| crystal | symmetry | functional | remark | magnetic moment per formula unit [μB] |
|---|---|---|---|---|
| CrIrO4 | Cmmm, no. 65 | r2SCAN meta-GGA | the magnetic order is undecided | 1.39 |
| MnTiSe2Br2 | Pmm2, no. 25 | PBE+D2 | another spin order may be lower | 4.89 |
| Ag4As2O5 | Pnna, no. 52 | r2SCAN meta-GGA | - | 0.00 |
| KGa2Te6Cl9 | P1, no. 1 | r2SCAN+rVV10 | - | 0.00 |
| NdZn3P3 | P6_3/mmc, no. 194 | HSE06 hybrid DFT | 4f moments left out | 0.00 |
| BaAlO(BO3) | C2/c, no. 15 | r2SCAN meta-GGA | - | 0.00 |
| Ta2NiS4 | P-3m1, no. 164 | rVV10 | other calculations of this phase find no net moment | 0.62 |
| BeAlB4 | Cmcm, no. 63 | rev-vdW-DF2 | - | 0.00 |